Calculated properties

When RhSi3P3 (P21) is calculated with r2SCAN meta-GGA, the calculated smallest valence-to-conduction band separation at the same k-point is 1.65 eV.

We ran r2SCAN meta-GGA on Ba₄LaO₃₀Ta₁₀ (Imm2) and found that its Ba 5p electron count per atom (filled states) is 5.9, its barycentre of the filled part of the Ba 5p band referenced to the Fermi energy is -14.18 eV, its La 5d electron count per atom (filled states) is 1.1, its barycentre of the filled part of the La 5d band referenced to the Fermi energy is -6.20 eV, its La 4f electron count per atom (filled states) is 0.2 and its barycentre of the filled part of the La 4f band referenced to the Fermi energy is -4.92 eV.

We ran r2SCAN meta-GGA on BaAg2SnS4 (I222) (remark: signs depend on the cell's orientation) and found that its piezoelectric charge constant (d14) is 1.7 pC/N, its piezoelectric charge constant (d25) is -6.6 pC/N and its piezoelectric charge constant (d36) is -1.7 pC/N.

We ran HSE06 hybrid DFT on I₆Mg₂V (P3̄1m) and found that its calculated bandgap is 3.96 eV.

We ran r²SCAN+rVV10 on tetragonal CaO₂ (001) deposited on rhombohedral BaSnF₆ (101̄0) and found that its work of separation W_sep is 0.42 J m⁻², its shortest film–substrate distance is 2.37 angstrom and its interface dipole is -0.36 eV.

We ran HSE06 hybrid DFT on a cubic GaSb (100)/tetragonal ZnSnSb₂ (100) stack, coincidence cell 3 (remark: not checked against measurements) and found that its band offset VBM(film) − VBM(substrate) is -0.12 eV and its band offset CBM(film) − CBM(substrate) is 0.17 eV.

We ran HSE06 with spin–orbit coupling on electrons in K2Pb2Ge2O7 (P-3) and found that its absolute Seebeck coefficient S(T = 900 K) at doping level N = 1e+18 cm⁻³ is -650 μV K⁻¹, its absolute Seebeck coefficient S(T = 900 K) at doping level N = 1e+19 cm⁻³ is -452 μV K⁻¹, its absolute Seebeck coefficient S(T = 900 K) at doping level N = 1e+20 cm⁻³ is -260 μV K⁻¹ and its absolute Seebeck coefficient S(T = 900 K) at doping level N = 1e+21 cm⁻³ is -108 μV K⁻¹.

When Ag₂GaPdY₄ (R3̄m) is calculated with r2SCAN meta-GGA, the spectral width of the indefinite-permittivity range is 0.00 eV and the mean imaginary dielectric constant ε₂ due to interband transitions at wavelengths of 800 to 2500 nm is 29.

When Al₄Ge₂PtSc₂ (I4/mmm) is calculated with PET-OMat-S (machine-learned potential), the E_form is -0.66 eV per atom.

We ran r2SCAN meta-GGA on Mg3Pd2Cu (Cmmm) and found that its Pd 4d electron count per atom (filled states) is 9.7, its barycentre of the filled part of the Pd 4d band referenced to the Fermi energy is -3.24 eV, its Cu 3d electron count per atom (filled states) is 9.9 and its barycentre of the filled part of the Cu 3d band referenced to the Fermi energy is -3.06 eV.

When Li₂RaS₄Si (I4̄2m) is calculated with HSE06 hybrid DFT, the calculated bandgap is 3.83 eV.

We ran PBEsol+DMFT on the Ni_Bi defect (site 2 of 2) in triclinic BiO₄Ta (x_Ni = 25%) and found that its largest paramagnetic-state d-shell local moment at long times is 1.079 μ_B and its maximum equal-time d-shell moment is 1.373 μ_B.

When AsAuRb₂ (Cmcm) (using the Cs₂AuAs cell parameters) is calculated with r2SCAN meta-GGA, the lowest zone-centre optic mode frequency (negative when imaginary) is 31.54 1/cm.

When F₆Tl₂V (Immm) is calculated with r²SCAN+U, the V spin moment magnitude (with SOC) is 0.79 μ_B and the net spin magnetic moment including spin–orbit interaction is 1.00 μB per formula unit.

When Hf₂Pt₃S₅Se₅ (P3m1) is calculated with r²SCAN+D3(BJ), the volume per atom is 21.3 Å^3/atom.

When Cs2NbBr5Cl (I4mm) is calculated with r²SCAN+rVV10, the Cs 5p electron count per atom (filled states) is 6.0, the barycentre of the filled part of the Cs 5p band referenced to the valence band edge E_v is -8.08 eV, the Nb 4d electron count per atom (filled states) is 3.6, the Br 4p electron count per atom (filled states) is 5.4, the barycentre of the filled part of the Br 4p band referenced to the valence band edge E_v is -2.97 eV and the Cl 3p electron count per atom (filled states) is 5.4.

When Ba₃Bi₂N₂Sr₃ (P6₃/mmc) is calculated with r²SCAN+rVV10, the average QTAIM charge of Ba is 1.20 e, the average QTAIM charge of Sr is 1.38 e, the average QTAIM charge of Bi is -1.96 e and the average QTAIM charge of N is -1.92 e.

When a (112̄0) slab of As₄MgRh₆ (P6̄m2) (RhAs-terminated, with Rh beneath) is calculated with r2SCAN meta-GGA, the electron work function is 4.55 eV.

When CaRhIrGa2 (I-4m2) is calculated with r2SCAN meta-GGA, the worst-axis ρ_0λ is 51.7 ×10⁻¹⁶ Ω m².

When the Moᵢ defect in MoO₃ (P6₃/m) is calculated with r²SCAN with HSE06 band edges (remark: further charges may be stable), the ZPL (h⁺ capture at q = +4) is 2.28 eV, the relaxation energy for hole capture in charge state +4 is 1.48 eV, the emission peak energy for radiative hole capture in charge state +4 is 0.79 eV and the spectral width of the emission at T = 300 K (h⁺ capture, initial q = +4) is 0.72 eV.

We ran r2SCAN meta-GGA on AgIn₈Y₂ (P4/mmm) and found that its elastic stiffness C11 is 94.3 GPa, its elastic stiffness C12 is 34.1 GPa, its elastic stiffness C13 is 47.4 GPa, its elastic stiffness C33 is 92.2 GPa, its elastic stiffness C44 is 23.0 GPa and its elastic stiffness C66 is 20.2 GPa.

We ran r2SCAN meta-GGA on Fe₂La₂O₅S₂ (C2/m) and found that its E(VB) − E(VB−1) in the spin channel of the valence-band maximum is 0.13 eV.

When AlAs₃Ga₂ (I4̄m2) (under biaxial strain of +1% in the (001) plane) is calculated with r2SCAN meta-GGA, the strain energy is 1.621 meV atom⁻¹ and the average in-plane stress (σ_xx + σ_yy)/2 (tensile > 0) is 1.191 GPa.

When Hg₂Mg₃Se₆Zn (P3m1) is calculated with optB88-vdW (remark: doubtful: the gap is so narrow that the bands may be crossed or inverted), the calculated minimum direct band gap is 0.139 eV.

We ran GW (G0W0@r²SCAN) on Ca₃Cu₂O₅ (Immm) and found that its QP renormalization factor Z_VBM is 0.68 and its Z_CBM is 0.66.

When hole carriers in ordered Ga₀.₂₅Al₀.₇₅N (Pmn2₁) is calculated with HSE06 with spin–orbit coupling, the (S²σ/τ)_max at T = 300 K subject to abs(S) ≥ 100 μV/K is 8.3 ×10¹⁰ W/(m K² s).

We ran r²SCAN with spin–orbit coupling on Br₂NbSe₂ (P1̄) (remark: The undoped crystal's own electrons and holes change the coefficient by 10 μV/K or more up to 10¹⁸ per cm³ at 900 K, and the second set's often at heavier doping and lower temperature too. Those values hang on the gap, and on giving electrons and holes the same relaxation time. r2SCAN usually makes a gap too narrow. HSE06 gives these bands a gap of 1.84 eV) and found that its carrier concentration n = p in the undoped material at 600 K is 4.6e+15 per cm³ and its carrier concentration n = p in the undoped material at 900 K is 3.9e+17 per cm³.

When TiRh2Al3 (P4/mmm) is calculated with r2SCAN meta-GGA (remark: metallic, and in good metals electrons carry most of the heat), the Wiedemann–Franz electronic thermal conductivity at 300 K is 40 W/mK, the B/G is 1.71, the longitudinal wave velocity is 6.67 km/s, the speed of sound (transverse waves) is 3.83 km/s, the average sound velocity is 4.25 km/s, the characteristic Debye temperature Θ is 522 K and the amorphous limit of the lattice thermal conductivity is 1.4 W/mK.

We ran r²SCAN+rVV10 on silicon aluminum oxynitride glass (Si₀.₆₂Al₀.₃₈O₀.₇₂₄N₀.₇₂₄) (remark: a learned potential made the glass; this method failed its lab check; its conductivities tend to be low) and found that its harmonic (Allen-Feldman) thermal conductivity at 100 K is 0.494 W/mK, its harmonic (Allen-Feldman) thermal conductivity at 150 K is 0.784 W/mK, its harmonic (Allen-Feldman) thermal conductivity at 200 K is 1.00 W/mK, its harmonic (Allen-Feldman) thermal conductivity at 250 K is 1.17 W/mK, its harmonic (Allen-Feldman) thermal conductivity at 400 K is 1.45 W/mK and its harmonic (Allen-Feldman) thermal conductivity at 500 K is 1.55 W/mK.

When Al₃Pd₅ (Pbam) is calculated with anisotropic Eliashberg theory in r²SCAN, the r2SCAN superconducting critical temperature from the anisotropic Eliashberg equations is 0.0 K.

We ran r²SCAN+rVV10 with HSE06 band edges on Ga on Se's site in CaGa2Se4 (I422) (remark: further charges may be stable) and found that its transition level ε(+3/+2) measured from the VBM is 0.66 eV, its transition level ε(+3/+2) measured down from the CBM is 1.97 eV, its transition level ε(+2/+1) measured from the VBM is 0.73 eV, its transition level ε(+2/+1) measured down from the CBM is 1.90 eV, its transition level ε(+1/0) measured from the VBM is 1.58 eV and its transition level ε(+1/0) measured down from the CBM is 1.05 eV.

We ran r²SCAN+U on spherocobaltite (CCoO₃) and found that its average Bader volume per Co atom is 9.2 Å^3, its average Bader volume per C atom is 2.8 Å^3 and its average Bader volume per O atom is 11.6 Å^3.